compound	space group	functional	interband ε2 (0.5 eV)	interband ε2 (0.75 eV)	interband ε2 (1 eV)	interband ε2 (1.25 eV)	interband ε2 (1.5 eV)	interband ε2 (2 eV)
AuCuLa2	Amm2	r2SCAN	85	53	39	31	20	11